- CaBa₃S₄ (space group Cmmm, orthorhombic): r2SCAN unit cell volume 490.6 Å³, number of atoms in the cell 16
- TaO2(NO3) (space group P-1): r²SCAN+rVV10 unit cell volume 317.5 Å³, number of atoms in the cell 28